Calculated properties

Within r2SCAN meta-GGA, Mo2 S2 Se4 W1 (space group P-6m2) is found to have a least direct gap in r2SCAN, from whose bands the model starts of 1.04 eV.

Within r2SCAN meta-GGA, H2 N2 Sn1 (space group I-42d) is found to have a least direct gap in r2SCAN, from whose bands the model starts of 2.12 eV.